DFT results

Crystal; Symmetry; System; Functional; Remark; Result
amorphous Ta40Si35Y25 oxynitride with 29% N; -; -; a learned potential; -; "mass density (ρ) 5.721 g/cc; number density 73.191 atoms/nm³; average cation CN 5.246"
CrMg₂Pd₈; C2/m; -; DFT-r2SCAN; -; "nearest-neighbour Mg–Pd distance 2.67 Å; nearest-neighbour Cr–Pd distance 2.71 Å; nearest-neighbour Pd–Pd distance 2.74 Å"
HfO₄Sn; Cmmm; Cl_O center, 4i site at (0, 0.31, 0), under the growth conditions most favorable for the defect; r2SCAN with HSE06 band edges; further charges may be stable; "defect formation energy at the valence band maximum (q = +1) -0.29 eV; defect formation energy at the valence band maximum (q = -1) 8.21 eV"
AgF₂Na; P2₁/m; uniaxial strain ∥ [100]: +2%; r2SCAN+D3(BJ); -; "strain energy 1.108 meV per atom; uniaxial stress (tension positive) 1.329 GPa"
BiIn₂Te₃; Immm; -; r2SCAN+rVV10, from the Fermi surface; -; average plasma frequency ωp 4.22 eV
CuDy₃Se₇Si; P6₃; -; DFT-r2SCAN; 4f levels left out; calculated Eg (direct) 2.14 eV
AgFeNiO₅Sn; Pca2₁; -; r2SCAN+U; -; "calculated density 6.37 g/cc; energy relative to the most stable decomposition products 30 meV per atom"
Ba2SrMg; P4/mmm; -; DFT-r2SCAN; -; "plasma frequency 2.65 eV; root-mean-square Fermi velocity 3.83 ×10⁵ m/s; ρ·λ 28.9 ×10⁻¹⁶ Ω m²; minimum plasma frequency 2.23 eV; maximum plasma frequency 2.83 eV; electrical resistivity times electron mean free path (ρ·λ) for transport along the best axis 25.0 ×10⁻¹⁶ Ω m²"
Mg₃Sb₂(10-11) (P-3m1) covered by Pd(111) (Fm-3m); -; -; r2SCAN+rVV10 with HSE06 band edges; this method failed a lab check: a barrier's change between two metals on one substrate; "Ec − EF at the interface 0.0886 eV; EF − Ev at the interface 0.429 eV"
BiO₆RuY; P-31c; -; DFT-r2SCAN; -; "magnetic moment on the bismuth atom -0.03 Bohr magnetons; magnetic moment on the ruthenium atom 1.27 Bohr magnetons; magnetic moment on the oxygen atom 0.06 Bohr magnetons"
AsCu; P6₃/mmc; -; phonons alone in r2SCAN, at 300 K; -; electron MFP at room temperature from r²SCAN 5.2 nm
junction between Mg₀.₁₂₅Cd₀.₈₇₅Se and ZnTe, strained to ZnTe (110); -; -; HSE06 + SOC; -; "conduction band lineup (ZnTe measured from Mg0.125Cd0.875Se) 1.240 eV; valence band lineup (Mg0.125Cd0.875Se measured from ZnTe) -0.866 eV; calculated energy gap of Mg0.125Cd0.875Se 1.615 eV; calculated energy gap of ZnTe 1.989 eV"
GeKLiO₃; Cmcm; -; DFT-HSE06; -; calculated energy gap 5.37 eV
HfO₄Si; I4₁/amd; Hᵢ–Si_Hf; DFT-HSE06; -; "metastable (+/0) thermodynamic transition level above the valence band edge 4.45 eV; metastable (+/0) thermodynamic transition level below the conduction band edge 2.79 eV; metastable (0/-) thermodynamic transition level above the valence band edge 3.48 eV; metastable (0/-) thermodynamic transition level below the conduction band edge 3.76 eV; metastable (-/2-) thermodynamic transition level above the valence band edge 7.08 eV; metastable (-/2-) thermodynamic transition level below the conduction band edge 0.16 eV"
Mg₂ScSi₂; P4/mbm; -; DFT-r2SCAN; -; "calculated density 2.55 g/cc; energy relative to the most stable decomposition products 260 meV per atom; atomisation energy per atom 3.57 eV atom⁻¹; density of states at the Fermi level 0.42 per eV per atom"
Sr2Mg2Ni15; R-3m; -; DFT-r2SCAN; -; net spin moment 0.36 μB/atom
Au₄CuSrZn₂; R-3m; -; DFT-r2SCAN; -; "elastic constant C11 139 GPa; elastic constant C12 82.4 GPa; elastic constant C13 56.8 GPa; elastic constant C33 96.3 GPa; elastic constant C44 25.5 GPa; elastic constant C14 -16.3 GPa"
CoInTaS3; P21/m; -; DFT-r2SCAN; -; "elastic constant C44 37.0 GPa; elastic constant C55 25.8 GPa; elastic constant C66 14.8 GPa; elastic constant C15 9.9 GPa; elastic constant C25 4.5 GPa; elastic constant C35 31.2 GPa"
Ba₄Sb₂Te; Pnma; -; r2SCAN+rVV10; -; "elastic shear modulus 13 GPa; Young's modulus 33 GPa"
Be₂P₄SiSn; I-4; under biaxial strain of +3% in the (001) plane; DFT-r2SCAN; -; static dielectric constant 11.2
O₅Sc₂Sr₃Te(001) surface; P4/mmm; half a layer of Te termination above Sr, from the bulk band edges; DFT-r2SCAN; -; surface electron affinity 3.22 eV
CsCuF₆; R-3; under biaxial strain of +0.5% in the (10-10) plane; DD-RSH-CAM; -; calculated energy gap 6.11 eV
monoclinic NiP₂; C2/c; -; DFT-r2SCAN; -; "bulk-to-shear modulus ratio 1.57; speed of sound (longitudinal) 6.98 km s⁻¹; transverse sound velocity 4.09 km s⁻¹; mean sound velocity vm 4.54 km s⁻¹; Debye temperature (ΘD) 552 K; κ_min 1.4 W/(m K)"
AgMg2InTe4; I-42m; holes; r2SCAN + SOC; -; "thermoelectric power (TEP) at 600 K with doping of 1e+18 per cubic centimetre 610 μV/K; thermoelectric power (TEP) at 600 K with doping of 1e+19 per cubic centimetre 412 μV/K; thermoelectric power (TEP) at 600 K with doping of 1e+20 per cubic centimetre 223 μV/K; thermoelectric power (TEP) at 600 K with doping of 1e+21 per cubic centimetre 83 μV/K"
TiNi4Cu; F-43m; -; DFT-r2SCAN; -; mean density of states in a window of roughly ±0.4 eV centred on EF 0.688 states/eV per atom
Ge₂Pt₃; P-3m1; -; DFT-PBEsol; doubtful: the cells may differ in a second way, such as a distortion that only some of them made, so their differences needn't come from the stated change; "mean density of states in a window of roughly ±0.2 eV centred on EF 0.403 states/eV per atom; Drude plasma energy ħω_p averaged over directions 7.313 eV; Drude plasma frequency for light polarized in the basal plane 7.860 eV; intraband plasma energy for polarisation parallel to the c axis 6.074 eV; ρ0λ averaged over transport directions 8.753 10⁻¹⁶ Ω m²; ab-plane ρ × λ 7.624 10⁻¹⁶ Ω m²"
O₉S₂Zn₃; P2₁/m; Cuᵢ center; r2SCAN with HSE06 band edges; further charges may be stable; "zero-phonon line for electron capture in charge state +2 3.61 eV; relaxation energy E_rel (electron capture, initial charge +2) 1.31 eV; mean phonon energy ħω for electron capture at q = +2 73 meV; classical barrier for nonradiative electron capture in the +2 charge state 1.00 eV; emission peak energy for radiative electron capture in charge state +2 2.30 eV; emission bandwidth at room temperature for electron capture by a center of charge +2 0.77 eV"
BeSiZr; P6₃/mmc; conduction electrons; HSE06 + SOC; -; "thermoelectric power (TEP) at 600 K with doping of 1e+18 per cubic centimetre -16 μV/K; thermoelectric power (TEP) at 600 K with doping of 1e+19 per cubic centimetre -16 μV/K; thermoelectric power (TEP) at 600 K with doping of 1e+20 per cubic centimetre -23 μV/K; thermoelectric power (TEP) at 600 K with doping of 1e+21 per cubic centimetre -48 μV/K"
Mo2MnB2; P4/mbm; (110) surface, ending in half a plane of B over Mo and, on the other side, ending in half a plane of B over Mo2B2; DFT-r2SCAN; -; "average surface formation energy 3.43 J/m²; mean surface stress (fxx + fyy)/2 (tension positive) 2.7 N/m"
Bi₃InO₇; C222₁; -; r2SCAN + SOC; The undoped crystal's own electrons and holes change the coefficient by 10 μV/K or more up to 10¹⁹ per cm³ at 300 K, up to 10²⁰ at 600 K and up to 10²¹ at 900 K, and the second set's often at heavier doping and lower temperature too. Those values, of which some even have their sign reversed, hang on the gap, and on giving electrons and holes the same relaxation time. r2SCAN usually makes a gap too narrow. HSE06 gives these bands a gap of 0.39 eV; "undoped electrical conductivity over relaxation time at room temperature 0.097 ×10¹⁸ per Ω m s; undoped electrical conductivity over relaxation time at 600 K 2.2 ×10¹⁸ per Ω m s; undoped electrical conductivity over relaxation time at 900 K 6.3 ×10¹⁸ per Ω m s"
AgNi₆S₈; R-3; V_S⁰ center (next to 1 Ag and 3 Ni), simulation box of 30 atoms; HSE12s; -; mean density of states in a window of roughly ±0.4 eV centred on EF 0.316 states/eV per atom
CoTe₅Y₆; C2/m; -; r2SCAN+rVV10; -; electronic DOS at the Fermi energy 0.21 per eV per atom